HSE run on Be₁₀Si₃O₁₆ (space group No. 31) finished: calculated E_gap = 8.30 eV
r²SCAN run on AgGa₂O₂(PO₄) (space group No. 15) finished: EFG V_zz (Ag) = -8.15 ×10²¹ V/m², EFG asymmetry parameter η at the Ag site = 0.63, EFG V_zz (Ga) = -4.33 ×10²¹ V/m², EFG asymmetry parameter η at the Ga site = 0.82, Ga NQCC (absolute value) = 17.9 MHz, position of the highest-frequency peak in the gallium NQR spectrum = 9.92 MHz
HSE run on a-Si₀.₄₁Ta₀.₃₆Mg₀.₂₃OxNy (N/(N+O) = 0.07) (remark: a learned potential made the glass) finished: calculated band gap (tail states included) = 4.312 eV
r²SCAN run on tetragonal magnesium fluoride finished: ratio of bulk modulus to shear modulus = 1.90, v_l = 7.49 km/s, transverse speed of sound = 4.16 km/s, mean sound speed = 4.64 km/s, Debye temperature = 624 K, glass limit of κ_lat = 1.8 W/mK [measured: longitudinal speed of sound = 7.4 km/s (rutile, polycrystal), transverse speed of sound = 4.164 km/s (rutile, polycrystal, 298 K, ultrasonic pulse), Debye temperature = 535 K (tetragonal, single crystal)]
r2SCAN+U run on Ra2UF8 (space group C2/m) finished: effective valence band density of states (300 K) = 1.1e+21 per cm³, spacing between the uppermost valence band and the next one of like spin = 0.13 eV, E_VBM − E_VBM(opposite spin) = 2.50 eV
GGA-PBEsol run on W₃S₈O (space group No. 65), pressure: 2 GPa finished: lowest zone-centre optic mode frequency (negative when imaginary) = -443.7 1/cm
r2SCAN+rVV10 with HSE06 band edges run on GeO₂(100) (P4₂/mnm)/CaSe(100) (Fm-3m) interface finished: hole barrier from GeO₂ into CaSe = -3.46 eV, electron barrier from CaSe into GeO₂ = -2.56 eV
MACE-MPA-0 (machine-learned potential) run on Sr₄Al₅La (space group No. 123) finished: elastic constant C44 = 36.80 GPa, Poisson's ratio ν_H in the Hill approximation = 0.195, isotropic aggregate V_P = 4.270 km/s, transverse elastic wave velocity in the polycrystal = 2.628 km/s, θ_D^el = 279.0 K
r2SCAN with HSE06 band edges run on Fe/CdS(10-10) Schottky junction (remark: this method failed a lab check: a barrier's change between two contacts on one III–V crystal; this method failed a lab check: a barrier's change between two nitrides or other such compounds on Si or Ge) finished: Φ_Bn = 0.0640 eV, Φ_Bp = 2.10 eV
r2SCAN with HSE06 band edges run on clinobarylite (BaBe₂Si₂O₇), vacancy on the beryllium sublattice (VBe) (remark: further charges may be stable) finished: (−1/−2) charge transition level above the VBM = 2.25 eV, (−1/−2) charge transition level below the CBM = 5.38 eV
HSE06+SOC run on KNa₂AuO₂ (space group No. 58), electrons finished: thermopower S with 1e+18 carriers/cm³ at 300 K = -629 μV/K, thermopower S with 1e+19 carriers/cm³ at 300 K = -432 μV/K, thermopower S with 1e+20 carriers/cm³ at 300 K = -242 μV/K, thermopower S with 1e+21 carriers/cm³ at 300 K = -84 μV/K
r2SCAN+rVV10 run on P63/mmc Nb2GaC(10-10) on C2/m SrBi2O4(100) (remark: this method failed a lab check: work of separation) finished: interfacial work of separation = 0.81 J/m^2
HSE run on ordered Cd₀.₅Zn₀.₅Cl₂ (space group No. 12) finished: calculated smallest direct gap = 5.33 eV, calculated band gap including spin-orbit coupling = 5.23 eV
HSE run on PbNi(SeO₃)₂ (space group No. 62) finished: largest magnitude of the magnetisation integrated over one Ni-centred atomic sphere = 1.73 μ_B
r2SCAN+rVV10 run on Rb3K2AgI6 (space group C2/m) finished: EFG V_zz (K) = 0.64 ×10²¹ V/m², EFG asymmetry parameter η at the K site = 0.08, K NQCC (absolute value) = 0.933 MHz, position of the highest-frequency peak in the potassium NQR spectrum = 0.467 MHz, EFG V_zz (Ag) = 0.61 ×10²¹ V/m², EFG asymmetry parameter η at the Ag site = 0.40
r²SCAN run on ThOsSi₃ (space group No. 107) finished: avg. Bader charge (Th) = 1.87 e, avg. Bader charge (Os) = -2.09 e, avg. Bader charge (Si) = 0.08 e
r²SCAN run on Sr₃Ir₂Ga₃ (space group No. 63) finished: σ_abs/V for a small spherical nanoparticle in water at λ = 400–700 nm = 20 μm²/μm³, σ_abs/V for a small spherical nanoparticle in water at λ = 700–1350 nm = 7.6 μm²/μm³
r2SCAN+SOC run on Rh₃CuZn₂ (space group No. 65), (010) slab, 18.9 Å thick layer (remark: doubtful: it includes the strain energy of another functional's geometry) finished: γ_surf = 1.86 J/m^2
r2SCAN+rVV10 run on Ba₃Sr₂CaTe₆ (space group No. 12) finished: 44 component of the elastic stiffness tensor in Voigt notation = 35.3 GPa, 55 component of the elastic stiffness tensor in Voigt notation = 17.6 GPa, 66 component of the elastic stiffness tensor in Voigt notation = 15.3 GPa, 15 component of the elastic stiffness tensor in Voigt notation = 8.9 GPa, 25 component of the elastic stiffness tensor in Voigt notation = -5.0 GPa, 35 component of the elastic stiffness tensor in Voigt notation = -4.6 GPa
r2SCAN+rVV10 and r2SCAN run on Li₃(TeO₃)(OH) (space group No. 11) finished: dimensionless Fröhlich hole–phonon coupling constant = 4.34, hole polaron binding energy = 338 meV, ⟨ħω_LO⟩ = 73 meV
SevenNet-0 (machine-learned potential) run on Sr₂Pd₄CuGa₃ (space group No. 115) finished: formation energy = -0.63 eV per atom
r²SCAN run on BeCdGe₂As₄ (space group No. 82) finished: mean on-site force constant Φ_ii of Be = 100 N/m, mean on-site force constant Φ_ii of Cd = 115 N/m, mean on-site force constant Φ_ii of Ge = 182 N/m, mean on-site force constant Φ_ii of As = 166 N/m
r²SCAN run on LuCu₃S₃ (space group No. 148) finished: Cu NQCC (absolute value) = 6.30 MHz, position of the highest-frequency peak in the copper NQR spectrum = 3.36 MHz, EFG V_zz (S) = 1.02 ×10²¹ V/m², EFG asymmetry parameter η at the S site = 0.12, S NQCC (absolute value) = 1.72 MHz, position of the highest-frequency peak in the sulfur NQR spectrum = 0.862 MHz
r²SCAN run on Ag₃Cr₂O₈ (space group No. 64) finished: density of states at the Fermi level = 0.29 per eV per atom